Mg4Te3Se in P-4m2 was studied in G₀W₀@r2SCAN, where its computed band gap by G0W0 to which the spectrum is moved equals 3.93 eV and its computed band gap by G0W0 equals 3.93 eV.
Within DFT-LDA, Cu2Ga2Se3Te in C2 is found to have a lowest optical phonon at the zone centre (negative if imaginary) of 63.57 cm⁻¹.
cadmium sulfide (CdS) in P6222 was studied in Boltzmann transport at a constant relaxation time (r2SCAN's bands fitted to HSE06's, with spin-orbit coupling), where its peak power factor with electrons at 600 K for 10 fs equals 4.3 μW/(cm K²), its peak power factor with electrons at 600 K for 10 fs along the best axis equals 4.3 μW/(cm K²), its peak power factor with holes at 600 K for 10 fs equals 7.6 μW/(cm K²), its peak power factor with holes at 600 K for 10 fs along the best axis equals 28.2 μW/(cm K²), its conductivity mass with 10²¹ holes per cm³ at 600 K equals 0.93 mₑ and its Seebeck coefficient with 10²¹ holes per cm³ at 600 K from the bands alone equals 63.9 μV/K.
A dilute N atom occupying an O lattice site in barium zirconium ruthenium oxide (Ba2ZrRuO6) in Fm-3m was studied in r2SCAN meta-GGA, where its heat of solution at saturation equals 1.48 eV, its change of volume equals 1.8 Å³ per solute atom and its solute moment equals 0.4 μB.
Within r2SCAN+rVV10, CaC2S2O6F6 in R-3 is found to have a mean Bader charge (Ca) of 1.70 e, a mean Bader charge (C) of 1.90 e, a mean Bader charge (S) of 3.47 e, a mean Bader charge (O) of -1.41 e and a mean Bader charge (F) of -0.66 e.
ZnV4GeN2 in P-6m2 was studied in r2SCAN meta-GGA, where its mean Bader basin volume (V) equals 9.6 Å³, its mean Bader basin volume (Zn) equals 17.7 Å³, its mean Bader basin volume (Ge) equals 18.4 Å³ and its mean Bader basin volume (N) equals 9.8 Å³.
Within HSE06 hybrid DFT, a Cl atom occupying a C lattice site complexed with a Sc atom occupying a Si lattice site in 4H-SiC in P63mc is found to have a transition level above valence band (+2/+1) of 2.21 eV, a transition level below conduction band (+2/+1) of 0.93 eV, a transition level above valence band (+1/0) of 2.65 eV, a transition level below conduction band (+1/0) of 0.49 eV, a transition level above valence band (0/-1) of 2.95 eV and a transition level below conduction band (0/-1) of 0.19 eV.
Within HSE06 hybrid DFT, a H-site vacancy in Pr2(HPO3)3·H2O in P21/c (4e site (0.14, 0.75, 0.33)) (remark: 4f levels left out) is found to have a transition level above valence band (+1/0) of 2.83 eV, a transition level below conduction band (+1/0) of 4.60 eV, a transition level above valence band (0/-1) of 3.90 eV and a transition level below conduction band (0/-1) of 3.53 eV.
Within r2SCAN+rVV10, C25H27N3O4 in P1 is found to have a distance to the next valence band of 0.07 eV.
La2GeSe in Pmmn was studied in r2SCAN+rVV10, where its absorption of a small sphere in water (400 to 700 nm) equals 15 μm²/μm³ and its absorption of a small sphere in water (700 to 1350 nm) equals 7.2 μm²/μm³.
Within MACE-MPA-0 (machine-learned potential), magnesium iron boride (MgFe2B2) in I4/mmm (remark: not the ground state; without LO-TO splitting) is found to have a top optical phonon of 384 cm-1.
Within HSE06 hybrid DFT, Ni5Te2O12 in C2 is found to have a sizes of the largest moments within atomic spheres (Ni) of 1.72 μB and a sizes of the largest moments within atomic spheres (O) of 0.13 μB.
a film of Rh(111) on fluorite-type CaF2(111) was studied in r2SCAN+rVV10, where its spacing equals 2.51 Å.
Within r2SCAN meta-GGA, yttrium zirconium oxide (YZr9O20) in P1 is found to have an elastic constant (C45) of -19.2 GPa, an elastic constant (C46) of -22.5 GPa and an elastic constant (C56) of -12.8 GPa.
GeBN2Cl in Cmcm was studied in r2SCAN+rVV10, where its density equals 2.73 g/cm³, its energy above competing phases equals 253 meV/atom and its cohesive energy equals 4.94 eV/atom.
Within r2SCAN+rVV10, CeLaH2I4 in P-6m2 is found to have an electrons per atom (filled shells, H 1s) of 1.2, a band centre from the valence band top (filled shells, H 1s) of -3.21 eV, an electrons per atom (filled shells, I 5p) of 5.2 and a band centre from the valence band top (filled shells, I 5p) of -2.91 eV.
Within r2SCAN+U and HSE06, BaVOF4 in Fdd2 is found to have a strongest infrared line of 524 cm-1, a strongest infrared line's intensity of 367 km/mol, a total infrared intensity of 2286 km/mol and a highest polar longitudinal frequency of 1035 cm-1.
Experiment gives MoSi2 (I4/mmm) a formation enthalpy of -31.48 kcal/mol (298 K). Within WC, molybdenum silicide (MoSi2) in P4/mmm is found to have an energy of formation of -0.1 eV/atom.
SbPoCl in P63mc was studied in r2SCAN+rVV10, where its computed layer band gap equals 1.60 eV and its computed layer least direct gap equals 1.77 eV.
Within r2SCAN+rVV10, NpCs2O2Cl4 in C2/m is found to have a nearest neighbours (Np–O) of 1.76 Å, a nearest neighbours (Np–Cl) of 2.65 Å and a nearest neighbours (Cs–O) of 3.21 Å.
scandium iron phosphide (ScFe6P4) in P-6m2 was studied in r2SCAN meta-GGA, where its elastic constant (C11) equals 263 GPa, its elastic constant (C12) equals 56.5 GPa, its elastic constant (C13) equals 69.4 GPa, its elastic constant (C33) equals 267 GPa and its elastic constant (C44) equals 106 GPa.
copper indium hafnium telluride (CuInHfTe3) in P21/m was studied in r2SCAN+rVV10, where its electron density of states mass equals 0.83 m_e, its effective density of conduction states at 300 K equals 1.9e+19 per cm³, its distance to the next conduction band equals 0.07 eV, its hole mass equals 0.53 m_e, its hole density of states mass equals 1.2 m_e and its effective density of valence states at 300 K equals 3.2e+19 per cm³.
Ga2Mg2Te2S3 in P-3m1 (absolute temperature 300 K) was studied in r2SCAN+rVV10, where its frequency below which heat is carried in 100 nm grains (50%) equals 65 cm-1 and its frequency below which heat is carried in 100 nm grains (90%) equals 129 cm-1.
intermetallic YRuCu in Imma was studied in r2SCAN meta-GGA, where its interband ε2 (3 eV) equals 16 and its interband ε2 (5 eV) equals 7.4.